## rhombohedral ScTiN2 in R-3m
DFT (r2SCAN) results
interband ε2 (3 eV): 3.4
interband ε2 (5 eV): 6.8

## Sr3Au2Sn in P4/mmm
DFT (r2SCAN) results
interband ε2 (3 eV): 6.8
interband ε2 (5 eV): 4.2

## monoclinic Ti3Zn2Al4 in C2/m
DFT (r2SCAN) results
interband ε2 (3 eV): 14
interband ε2 (5 eV): 21

## orthorhombic LiTl in Cmce
DFT (r2SCAN) results
interband ε2 (3 eV): 7.2
interband ε2 (5 eV): 2.9

## trigonal BaMgGa2Sn2 in P-3m1
DFT (r2SCAN) results
interband ε2 (0.5 eV): 59
interband ε2 (0.75 eV): 45
interband ε2 (1 eV): 36
interband ε2 (1.25 eV): 32
interband ε2 (1.5 eV): 33
interband ε2 (2 eV): 31

## monoclinic Ca2Cu2Ga3 in C2/m
DFT (r2SCAN) results
interband ε2 (3 eV): 10
interband ε2 (5 eV): 5.9

## MnFe3 in P63/mmc
DFT (r2SCAN) results
interband ε2 (3 eV): 19
interband ε2 (5 eV): 7.5

## cubic Sr2Au6Al in Fm-3m
DFT (r2SCAN) results
interband ε2 (3 eV): 4.6
interband ε2 (5 eV): 4.3

## Ti3Ta2NbC6 in C2/m
DFT (r2SCAN) results
interband ε2 (3 eV): 14
interband ε2 (5 eV): 11

## cubic SrMg3 in Fm-3m
DFT (r2SCAN) results
interband ε2 (3 eV): 5.8
interband ε2 (5 eV): 1.4

## orthorhombic LaNi2Sn in Pmma
DFT (r2SCAN) results
interband ε2 (3 eV): 11
interband ε2 (5 eV): 7.1

## monoclinic PdPt3Si4 in Pm
DFT (r2SCAN) results
interband ε2 (0.5 eV): 34
interband ε2 (0.75 eV): 17
interband ε2 (1 eV): 14
interband ε2 (1.25 eV): 12
interband ε2 (1.5 eV): 11
interband ε2 (2 eV): 13